Calculated properties

With GGA-PBE, we obtain for InSb (Pmmn, #59) a volume of the unit cell (4 atoms) of 114.2 Å³.
With r²SCAN, we obtain for Rh2Pd2SbAs (P4mm, #99) a volume of the unit cell (6 atoms) of 99.51 Å³.
With BLYP, we obtain for InAlO3 (Cc) a volume of the unit cell of 317.7 Å³ and a number of atoms in the cell of 20.
With r²SCAN, we obtain for Zn3BeTe4 (I-42m, #121) a volume of the unit cell (16 atoms) of 432.2 Å³.
With r²SCAN, we obtain for MgHgSe2 (I-42d, #122) a volume of the unit cell of 445.1 Å³ and a number of formula units Z of 4.
Calculations on MgTiO3 (Cmcm, #63) with r²SCAN yield a volume of the unit cell of 193.0 Å³ and a number of atoms in the cell of 20.
With WC, we obtain for Cs2MgH4 (I4/mmm) a volume of the unit cell of 265.5 Å³ and a number of formula units Z of 2.
Calculations on CdHgTe2 (Pmn21, #31) with Stillinger-Weber (force field) yield a volume of the unit cell of 270.7 Å³, a number of atoms in the cell of 8 and a volume per atom of 33.84 Å³.
With r²SCAN, we obtain for Ba6IrAg3 (P21/c) a volume of the unit cell of 838.0 Å³, a number of formula units Z of 2 and a volume per atom of 41.90 Å³.
Calculations on SrHfC4 (C2/m, #12) with GGA-PBE yield a volume of the unit cell (12 atoms) of 168.0 Å³.
Calculations on antifluorite Na2S (Fm-3m) with r²SCAN+D3 yield a volume of the unit cell of 268.6 Å³ and a number of formula units Z of 4.
Calculations on YGa2 (P6/mmm) with RPBE yield a volume of the unit cell (Z = 1) of 65.31 Å³ and a volume per atom of 21.77 Å³.
With BLYP, we obtain for Be5Pt (F-43m) a volume of the unit cell of 218.0 Å³ and a number of formula units Z of 4.
With r²SCAN, we obtain for Sc3Sn (Pm-3m, #221) a volume of the unit cell of 91.96 Å³ and a number of atoms in the cell of 4.
With GGA-PBEsol, we obtain for Ta2NbP3 (P-3m1, #164) a volume of the unit cell of 94.67 Å³ and a number of formula units Z of 1.
Calculations on CsKCu2C4 (P4/mmm) with r²SCAN yield a volume of the unit cell of 414.1 Å³, a number of formula units Z of 2 and a volume per atom of 25.88 Å³.
With GGA-PBEsol, we obtain for Na3LiAu4Br8 (R-3m, #166) a volume of the unit cell (hexagonal axes, 48 atoms) of 1510 Å³ and a volume per atom of 31.45 Å³.
With r²SCAN, we obtain for RbBa2Pt8 (Cm) a volume of the unit cell of 1640 Å³ and a number of formula units Z of 6.
With rev-vdW-DF2, we obtain for Al5H9 (I4mm, #107) a volume of the unit cell of 501.5 Å³ and a number of formula units Z of 2.
With GGA-PBEsol, we obtain for Rb2ZnS2 (Ibam, #72) a volume of the unit cell of 560.8 Å³, a number of formula units Z of 4 and a volume per atom of 28.04 Å³.
Calculations on HfRh3B (Pm-3m) with r²SCAN+rVV10 yield a volume of the unit cell of 68.15 Å³ and a number of formula units Z of 1.
Calculations on InGa3Al2As6 (Pmm2, #25) with PET-OMAD-S+D3(BJ) (machine-learned potential) yield a volume of the unit cell (Z = 1) of 275.2 Å³.
Calculations on GeSiO4 (Pmn21, #31) with MACE-MPA-0 (machine-learned potential) yield a volume of the unit cell of 106.6 Å³ and a number of formula units Z of 2.
With GGA-PBEsol, we obtain for InGa4YN6 (Cm, #8) a volume of the unit cell (Z = 2) of 310.9 Å³.